Simulation summary

| crystal | space group | method | shear modulus [GPa] | Young's modulus [GPa] | Poisson ratio | density [g/cm³] | hydrostatic bulk modulus [GPa] | universal anisotropy index |
|---|---|---|---|---|---|---|---|---|
| GaHf<sub>3</sub>N<sub>2</sub> | P6<sub>3</sub>/mmc | DFT-r2SCAN | 130 | 320 | 0.23 | 12.4 | 197 | 0.08 |